Computed values

According to DFT (r2SCAN), europium yttrium selenide (Eu2Y2Se5) (Pbam, orthorhombic) has a conventional cell volume of 1017 Å³ and a number of atoms in the cell of 36. According to DFT (r2SCAN), molybdenum arsenide (Mo3As) (Pm-3n, cubic) has a conventional cell volume (Z = 2) of 120.2 Å³ and a volume per atom of 15.02 Å³. According to DFT (LDA), HfRuPdGa intermetallic (I-4m2, tetragonal) has a conventional cell volume of 119.9 Å³ and a number of atoms in the cell of 8. At the PET-MAD-S 1.6 (machine-learned potential) level, AlGaInBAs3N (P1, triclinic) shows a conventional cell volume (Z = 1) of 144.3 Å³.